Simulation summary

At the r²SCAN level, RuPSe (P2<sub>1</sub>/c) shows a mass density of 7.12 g/cm3 and a cohesive energy of the solid of 4.61 eV per atom. Measurements on it find a density of 7.14 g/cm³ (arsenopyrite type, 298 K, X-ray density).
According to GGA-PBEsol, Ti2CIn (P63/mmc) has a mass density of 6.298 g/cm3, a mean nearest-neighbor separation of 2.330 Å, a lattice parameter a of 3.108 Å, a c-axis length of 14.03 Å and a mean distance d<sub>avg</sub> of the 12 nearest atoms from the In site of 3.054 Å. As measured, it has a density of 6.2 g/cm³ (theoretical density from lattice parameters) and a = 3.13, c = 14.06 Å (MAX phase).